Computed values

According to DFT (r2SCAN), LuY2BiO7 (Cmcm, orthorhombic) has a conventional cell volume of 600.6 Å³, a number of atoms in the cell of 44 and a volume per atom of 13.65 Å³. At the DFT (r2SCAN) level, MgCd2ZnSe4 (R3m, rhombohedral) shows a conventional cell volume (hexagonal axes) of 639.4 Å³ and a number of formula units Z of 3.